Computed values

Compound, Space group, Case, Functional, Remark, Theoretical bandgap [eV], measured
In₂Na₂GeSe₆, "Cc, #9", geometry optimized at the r²SCAN+rVV10 level, HISS, -, 2.74, band gap = 2.47 eV (monoclinic)
MnPb₂O₂Cl₂, "C2/m, #12", -, HSE06, -, 2.85, -
YCsGeS₃, "P2₁/m, #11", -, HSE06, -, 1.74, -
MnCsPO₃F₃, "P2₁, #4", -, HSE06, -, 3.87, -
LuSb₂O₄Cl, "P4/mmm, #123", -, HSE12, -, 2.00, -
Co₅Hf, "Cmmm, #65", -, HSE06, doubtful: the cell isn't fully relaxed, 0.00, -
Al₂ScYN₄, "R3m, #160", "(10-10) biaxial strain, ε = -0.8%", r2SCAN-L, -, 0.53, -
HfKO₃, "C2/c, #15", -, HSE12s, -, 5.82, -
Bi2FeO6, P321, -, r2SCAN+U, -, 0.00, -
OsFeCd₂O₆, "P2₁/c, #14", -, r2SCAN+U, -, 0.99, -
Ba5As4, Cmce, -, HSE06, -, 1.15, -
ordered Ba₁.₅Sr₁.₅MoN₄, "P2₁2₁2₁, #19", -, HSE06, -, 3.13, -
LiTl2PaTe4, P2/m, -, HSE06, -, 0.94, -
ScTlRb₂F₆, "R-3, #148", -, r2SCAN, -, 5.44, -
AgSbS, C2/m, -, r2SCAN, doubtful: the gap is so narrow that the bands may be crossed or inverted, 0.12, -
ZnAg₂O₄, "I4₁/a, #88", in the unit cell of Ag₂CdO₄, r2SCAN, -, 1.22, -